{"formula": "triclinic B2 Ba1 S5 Sr1", "sg": "#1", "xc": "DFT-PBEsol", "low-frequency dielectric constant": 8.2}
{"formula": "tetragonal Mg1 Rh2 Sc1", "sg": "#123", "xc": "DFT (r2SCAN)", "elastic constant C11 [GPa]": 224, "elastic constant C12 [GPa]": 97.4, "elastic constant C13 [GPa]": 98.1, "elastic constant C33 [GPa]": 225, "elastic constant C44 [GPa]": 65.8, "elastic constant C66 [GPa]": 72.1}
{"formula": "rhombohedral Ni1 O7 P2", "sg": "#148", "xc": "r2SCAN+U", "energy above the hull (EAH) [meV/atom]": 189, "volumetric mass density [g cm⁻³]": 3.33}
{"formula": "rhombohedral Bi1 Br8 Cs1 Zn2", "sg": "#148", "xc": "hybrid DFT (HSE06)", "computed minimum direct band gap [eV]": 3.70, "bandgap calculated with spin–orbit coupling (SOC) [eV]": 2.62, "computed minimum vertical band gap in the presence of SOC [eV]": 2.62}
{"formula": "CuSbSe3", "sg": "Cmc21", "xc": "r2SCAN+rVV10", "heat of formation [eV/atom]": -0.12}
{"formula": "rhombohedral Na3 Pu3 S8 V1", "sg": "#166", "xc": "DFT (r2SCAN)", "Pu 6d projected DOS at the Fermi level (states/eV per Pu atom)": 0.035, "Pu 5f projected DOS at the Fermi level (states/eV per Pu atom)": 2.36, "V 3d projected DOS at the Fermi level (states/eV per V atom)": 0.14, "S 3p projected DOS at the Fermi level (states/eV per S atom)": 0.024}
{"formula": "3R-copper scandium oxide", "xc": "DFT-PBEsol", "incompressibility [GPa]": 148}
{"formula": "tetragonal Mn1 Pb2", "sg": "#140", "case": "fixed MnSn2 cell", "xc": "rev-vdW-DF2", "net magnetization [μB per atom]": 0.76}
{"formula": "LiCa2Mn2Si5O14(OH)", "sg": "P-1", "xc": "r2SCAN+U", "Neel temperature [K]": 5.2, "magnetic transition temperature (MFA) [K]": 7.9, "Weiss constant θ [K]": -2.8, "spin wave (SW) bandwidth WSW [meV]": 1.1, "fastest spin-wave speed [km/s]": 0.39, "smallest spin wave velocity [km/s]": 0.15}
{"formula": "cubic Ge3 Y4", "sg": "#220", "xc": "revTPSS", "computed energy band gap [eV]": 0.00}
{"formula": "Ca3Ga2P4", "sg": "C2/c", "case": "electrons", "xc": "r2SCAN+SOC", "maximum S²σ/τ at 300 K [×10¹⁰ W/(m K² s)]": 24, "maximum S²σ/τ at 600 K [×10¹⁰ W/(m K² s)]": 42, "maximum S²σ/τ at 900 K [×10¹⁰ W/(m K² s)]": 54}
{"formula": "orthorhombic Ge2 N2 O1", "sg": "#36", "case": "uniaxially strained by -1% along [010]", "xc": "PET-MAD-S 1.6 (machine-learned potential)", "E(ε) − E(0) [meV/atom]": 0.597, "longitudinal stress in uniaxial tension (+) or compression (−) [GPa]": -1.382}